SrZnBiSb (Pnma); r²SCAN; unit-cell volume 467.4 Å³; number of atoms in the cell 16
VFeSb (P6<sub>3</sub>/mmc); HSE12 (remark: doubtful); volume of the conventional unit cell (Z = 2) 108.1 Å³; volume per atom 18.02 Å³
CuTa<sub>4</sub>S<sub>8</sub> (P-1); r²SCAN+rVV10; conventional cell volume 481.0 Å³; number of formula units Z 2
MgLiAgTiSe4 (I-4); GGA-PBEsol; unit cell volume (16 atoms) 395.4 Å³
Hg<sub>2</sub>STe (R3m); Stillinger-Weber (force field); unit-cell volume (hexagonal axes) 348.2 Å³; number of formula units Z 3
HfZrCSb (P-3m1); MACE-MPA-0 (machine-learned potential); unit cell volume (Z = 2) 140.4 Å³
Rb<sub>2</sub>KTlI<sub>4</sub> (P2/m); rev-vdW-DF2; unit cell volume (8 atoms) 374.0 Å³
TiB<sub>2</sub> (titanium diboride) (R-3m); r²SCAN; unit-cell volume (hexagonal axes) 167.9 Å³; number of atoms in the cell 18
InNbCl<sub>6</sub> (C2/m); r²SCAN+rVV10; unit cell volume 430.1 Å³; number of formula units Z 2
ErHgSn (F-43m); GGA-PBEsol; cell volume V (12 atoms) 320.8 Å³; volume per atom 26.74 Å³
Nb<sub>5</sub>Ni (P4/mmm); SevenNet-l3i5 (machine-learned potential); cell volume 102.9 Å³; number of formula units Z 1; volume per atom 17.15 Å³
BaCoGa<sub>6</sub> (P4/mmm); SevenNet-l3i5 (machine-learned potential); unit cell volume 157.6 Å³; number of formula units Z 1
Hf<sub>4</sub>PbGeAs<sub>6</sub> (I-42m); vdW-DF3-opt1; volume of the conventional unit cell 468.1 Å³; number of atoms in the cell 24; volume per atom 19.50 Å³
La16In14HfRuO48 (P-1); r²SCANh; cell volume V 1110 Å³; number of formula units Z 1; volume per atom 13.88 Å³
PbCdSe2 (Pmc21); PET-OMAD-S (machine-learned potential); unit-cell volume (8 atoms) 253.5 Å³
HfZr<sub>2</sub>Au<sub>2</sub>NiAl<sub>3</sub> (Amm2); r²SCAN; cell volume V (Z = 2) 315.4 Å³
Ba<sub>3</sub>ZrTi<sub>2</sub>O<sub>9</sub> (Amm2); MACE-MPA-0+D3(BJ) (machine-learned potential); conventional cell volume 410.6 Å³; number of atoms in the cell 30; volume per atom 13.69 Å³
Hf<sub>3</sub>Se<sub>5</sub>S (P31m); PBE+D3(BJ); unit-cell volume (Z = 1) 215.2 Å³
PbSi<sub>2</sub>C<sub>3</sub> (P3m1); MACE-MPA-0 (machine-learned potential); cell volume 78.28 Å³; number of atoms in the cell 6; volume per atom 13.05 Å³
CuBiO<sub>2</sub> (R-3m); MACE-MPA-0 (machine-learned potential); unit-cell volume (hexagonal axes, Z = 3) 164.7 Å³
InTiZnGa (Pmmm); vdW-DF-cx; unit-cell volume (4 atoms) 66.56 Å³
SO<sub>3</sub> (sulfur(VI) oxide) (Cmcm); r²SCAN+D3(BJ); cell volume (16 atoms) 277.5 Å³
RhGeTe (Pbca); r²SCAN+rVV10; conventional cell volume 471.1 Å³; number of atoms in the cell 24
Ba<sub>2</sub>Sc<sub>2</sub>AsP (Imma); HSE03; cell volume 789.2 Å³; number of formula units Z 4